compound & space group & system & method & remark & result & lab value \\
\hline
cubic Li₂S (110)/monoclinic AlGa₃N₄ (010) [wurtzite (11-20)] & - & - & r²SCAN+rVV10 & - & work of separation 1.06 J m-2; minimum distance across the interface d_min 1.93 Å; potential step due to the interface dipole -0.994 eV & - \\
PtTe & R3̄m & - & HSE06+D3(BJ) & - & DOS within ~0.4 eV of EF 0.368 states/eV per atom & - \\
EuRu₂Ge₂ & I4/mmm & - & r2SCAN meta-GGA & - & reflectivity for light of wavelength 450 nm 41 %; reflectivity for light of wavelength 550 nm 44 %; reflectivity for light of wavelength 633 nm 44 %; reflectivity for light of wavelength 650 nm 44 % & - \\
tetragonal YSi₂ (001)/hexagonal Ni₃N (0001) & - & - & r²SCAN+rVV10 & - & work of separation 4.24 J m-2; minimum distance across the interface d_min 2.07 Å; contact potential Vc -0.74 eV & - \\
cubic NaF (100)/cubic Li₂Te (110), fit 3 & - & - & r²SCAN+rVV10 with HSE06 band edges & - & valence band offset Ev(film) − Ev(substrate) -4.77 eV; conduction band offset Ec(film) − Ec(substrate) 1.15 eV & - \\
weissbergite (thallium antimony disulfide) & P1̄ & - & HSE06 hybrid DFT & - & computed E_gap 1.87 eV & band gap = 1.54 eV (300 K, indirect, electroabsorption) \\
Fe4Co3Ni & Im-3m & - & r2SCAN meta-GGA & - & max. atomic moment 3.09 μB; saturation magnetization 2.33 T; Fermi-level spin polarization magnitude 67 %; energy gain of the FM state over the most stable alternative spin configuration 175 meV per magnetic atom & - \\
SrIr₆SiSb₃ & P6̄m2 & - & r2SCAN meta-GGA & - & ε′(633 nm) 11; Im(ε) at 633 nm 21 & - \\
SrNiHf2O6 & P212121 & - & r²SCAN+U & the magnetic order is undecided & total magnetic moment per atom 0.20 μ_B/atom & - \\
MgMoPd₆ & P4/mmm & - & r2SCAN meta-GGA & - & total magnetic moment per atom 0.00 μ_B/atom & - \\
Mn₃Al & Pmmm & - & r2SCAN meta-GGA & - & ε′(633 nm) -1.5; Im(ε) at 633 nm 23 & - \\
Mn2IrAl & F-43m & (110) surface, 8.3 Å film & SCAN+rVV10 & - & electron work function 4.69 eV & - \\